Simulation summary

Zr2ZnN (space group P63/mmc) by DFT-PBEsol → unit-cell volume 127.3 Å³, number of atoms in the cell 8
Mo₂Te₃ (space group R3̄, #148) by r²SCAN+rVV10 → unit-cell volume (hexagonal axes, Z = 9) 1132 Å³
Fe2PtNi (space group Pmmm) by EAM (force field) → unit-cell volume (4 atoms) 47.30 Å³
Nb₂SeTe₃ (space group P3m1, #156) by PBE+D3(BJ) → unit-cell volume 147.0 Å³, number of formula units Z 1
Ti₂SbS (space group P6₃/mmc, #194) by DFT-r2SCAN → unit-cell volume 141.8 Å³, number of atoms in the cell 8
TlSbTeSe (space group R3m, #160) by r²SCAN+rVV10 → unit-cell volume (hexagonal axes, 12 atoms) 370.1 Å³
Ca₃Al₂N₄ (space group C2/c, #15) by r²SCAN+rVV10 → unit-cell volume 472.3 Å³, number of atoms in the cell 36
B₂PN (space group P4̄m2, #115) by GFN1-xTB (tight binding) → unit-cell volume 35.47 Å³, number of formula units Z 1
AgZn₁₄Ga (space group Amm2, #38) by DFT-r2SCAN → unit-cell volume 477.8 Å³, number of atoms in the cell 32, volume per atom 14.93 Å³
Ga₄AlSb₃As₂ (space group Imm2, #44) by DFT-r2SCAN → unit-cell volume 528.7 Å³, number of formula units Z 2
Sc₂ZrPdPt₂ (space group C2/c, #15) by DFT-r2SCAN → unit-cell volume (Z = 4) 449.9 Å³, volume per atom 18.75 Å³
Cr47C48As (space group P-62m) by DFT-r2SCAN → unit-cell volume 790.1 Å³, number of formula units Z 1
Zr₂Ni₂Sn (space group Cmmm, #65) by DFT-HSE06 → unit-cell volume (10 atoms) 174.2 Å³, volume per atom 17.42 Å³
MgAgN (space group Pnma) by PET-MAD-S 1.6 (machine-learned potential) → unit-cell volume (Z = 4) 158.8 Å³, volume per atom 13.24 Å³
K₃FeO₄ (space group Pnma, #62) by DFT-r2SCAN → unit-cell volume (32 atoms) 541.4 Å³, volume per atom 16.92 Å³
Fe₃V₃AsTe₃ (space group R3m, #160) by DFT-r2SCAN → unit-cell volume (hexagonal axes) 582.0 Å³, number of formula units Z 3
Ni3TeO6 (space group R3) by r²SCAN+rVV10 → unit-cell volume (hexagonal axes, Z = 3) 307.2 Å³
Zr₃NbN₃ (space group Cmcm, #63) by DFT-r2SCAN → unit-cell volume (Z = 4) 372.1 Å³, volume per atom 13.29 Å³
KRbH₂F₄ (space group I422, #97) by r²SCAN+D3(BJ)-ATM → unit-cell volume (16 atoms) 227.5 Å³
YB₆ (space group Pm3̄m, #221) by DFT-PBEsol → unit-cell volume 67.67 Å³, number of atoms in the cell 7
SnGeSiO₆ (space group P2, #3) by rigid-ion Morse (force field) → unit-cell volume (Z = 1) 161.9 Å³
LaMoO₄ (space group P2₁/c, #14) by DFT-HSE06 → unit-cell volume 319.0 Å³, number of formula units Z 4
Tl2PdF3Cl (space group Amm2) by WC → unit-cell volume (Z = 2) 299.6 Å³, volume per atom 21.40 Å³
MgIn₄ON₄ (space group Pmn2₁, #31) by r²SCAN+rVV10 → unit-cell volume (20 atoms) 296.8 Å³